Simulation summary

Calculations on the 237Np nuclear gamma resonance (NGR) spectrum of KSrNpCl6 (P-31c) with DFT (r2SCAN) yield an isomeric shift of Np referred to NpAl2 of 30 mm/s.
With DFT (r2SCAN), we obtain for the 237Np nuclear gamma resonance (NGR) spectrum of CaAc2NpO6 (P2_1/c) an isomeric shift of Np referred to NpAl2 of -11 mm/s.